First-principles data

Al2VO4 in P4122, #91, double counting: following, bands: r2scan, kelvin: 600; r²SCAN+DMFT at 600 K; magnetic ions' share of the states at the poorer edge of the gap by DMFT, taken as 0 if there is no gap or a wide band sets it: 83 %